We ran r2SCAN+rVV10 on BaWTeO5F2 (space group P21/c, monoclinic) and found that its unit cell volume (40 atoms) is 592.0 Å³ and its volume per atom is 14.80 Å³.
We ran HSE06 hybrid DFT on SrMg5 (space group P6/mmm) and found that its cell volume (Z = 1) is 168.6 Å³.